DFT results

At the r2SCAN level, Fe4BiSb12 (space group Im-3) shows an energy above the hull (EAH) of 100 meV per atom, an energy of cohesion of 2.93 eV atom⁻¹, a total DOS at the Fermi energy of 0.29 per eV per atom, a bare Sommerfeld coefficient of 11.7 mJ/(mol K²), a ρ_calc of 7.85 g/cm3 and a DFT+SOC formation energy of 0.092 eV atom⁻¹. At the PBEsol+DMFT level, Au3Pd2In (space group P-6m2) shows an electronic heat capacity coefficient of 4.530 mJ/(mol K²).